formula  space group  case  functional  remark  result
triclinic C11H8BrN3O  P-1  P = 4 GPa  r²SCAN+D3(BJ)  -  hole effective mass (harmonic mean over directions) 1.700 m₀
tetragonal K2TeBr4I2  I4/mmm  -  LDA  -  hole effective mass (harmonic mean over directions) 1.156 m₀; max. Γ phonon freq. (computed cell) 204.1 1/cm
trigonal ordered Cd0.75Hg0.25Se0.25Te0.75  P3m1  -  r2SCAN  -  hole effective mass (harmonic mean over directions) 0.134 m₀; G_VRH 13.95 GPa; Young's modulus (Voigt–Reuss–Hill average) 37.73 GPa; elastic stiffness constant C11 62.39 GPa; elastic stiffness constant C12 35.70 GPa
C12H10Cl2HgN2O4  P-1  at 1 GPa  r²SCAN+D3(BJ)-ATM  doubtful  hole effective mass (harmonic mean over directions) 1.857 m₀
monoclinic C4O2Se4  P2_1/c  in the unit cell of C4O2S4  r²SCAN+D3(BJ)  -  hole effective mass (harmonic mean over directions) 2.178 m₀
monoclinic GaBr2I  C2/m  -  r2SCAN  doubtful  hole effective mass (harmonic mean over directions) 2.735 m₀
ZnSiSb2  I-42d  -  r²SCAN+D4  -  hole effective mass (harmonic mean over directions) 0.130 m₀
monoclinic SnSi4O9  C2  -  mTASK  -  hole effective mass (harmonic mean over directions) 3.274 m₀